DFT results

crystal, space group, system, functional, remark, result
3C-SiC, F-43m, N_C-B_C pair, DFT (r2SCAN), -, (+/0) donor level above the valence band 0.06 eV
CaAgSb, Pnma, Ho on Ca's site, hybrid DFT (HSE06), further charges may be stable; 4f levels left out, (+/0) donor level above the valence band 0.40 eV; (+/0) donor level below the conduction band 0.02 eV
HP2-SiS2, P2_1/c, "Si_S defect, 4e site (0.41, 0.14, 0.58)", DD-RSH-CAM, -, (2+/+) double donor level above the valence band 1.43 eV; (2+/+) double donor level below the conduction band 3.25 eV; (+/0) donor level above the valence band 1.71 eV; (+/0) donor level below the conduction band 2.97 eV; (0/−) acceptor level above the valence band 3.37 eV; (0/−) acceptor level below the conduction band 1.32 eV
Dy2 O3, Ia-3, "As_Dy defect, at (0, 0, 0), Wyckoff 8a", r2SCAN with HSE06 band edges, 4f levels left out, (2+/0) transition level above the valence band 2.43 eV; (2+/0) transition level below the conduction band 3.05 eV; (0/2−) transition level above the valence band 4.33 eV; (0/2−) transition level below the conduction band 1.15 eV
Al2 Ba1 Te4, P4/nbm, Te_i defect, r2SCAN+rVV10 with HSE06 band edges, -, (2+/+) double donor level above the valence band 1.22 eV; (2+/+) double donor level below the conduction band 1.03 eV; (+/0) donor level above the valence band 1.23 eV; (+/0) donor level below the conduction band 1.03 eV; (0/−) acceptor level above the valence band 1.80 eV; (0/−) acceptor level below the conduction band 0.45 eV
m-ZrO2, -, Bi_Zr defect, hybrid DFT (HSE06), further charges may be stable, (+/−) transition level above the valence band 1.90 eV; (+/−) transition level below the conduction band 3.36 eV
Cl2 I2 Ta1, Immm, Se_Cl defect, hybrid DFT (HSE06), -, (+/0) donor level above the valence band 0.41 eV; (+/0) donor level below the conduction band 1.59 eV; (0/−) acceptor level above the valence band 1.13 eV; (0/−) acceptor level below the conduction band 0.87 eV
hexagonal La2O3, P-3m1, Zr on La's site next to a vacancy of La, DFT (r2SCAN), -, (2−/3−) triple acceptor level above the valence band 4.28 eV
C22H14, P2_1, "B_C defect, at (0.18, 0.66, 0.23), Wyckoff 2a", DD-RSH-CAM, -, (0/−) acceptor level above the valence band 1.66 eV; (0/−) acceptor level below the conduction band 2.31 eV
Ag3 As2 K3, R-3m, Mn_Ag defect, hybrid DFT (HSE06), -, (+/0) donor level above the valence band 0.97 eV; (+/0) donor level below the conduction band 0.67 eV
Hf1 O4 Zr1, P2_1, "S_O defect, at (0.43, 0.14, 0.37), Wyckoff 2a", hybrid DFT (HSE06), further charges may be stable, (−/2−) double acceptor level above the valence band 5.43 eV; (−/2−) double acceptor level below the conduction band 0.30 eV
B2 Mo1 O9 Pr2, P-1, "Be_B defect, lattice site 2i, frac. coords [0.24, 0.75, 0.84]", r2SCAN with HSE06 band edges, 4f levels left out, (+/0) donor level above the valence band 1.26 eV; (+/0) donor level below the conduction band 3.48 eV; (0/−) acceptor level above the valence band 1.26 eV; (0/−) acceptor level below the conduction band 3.48 eV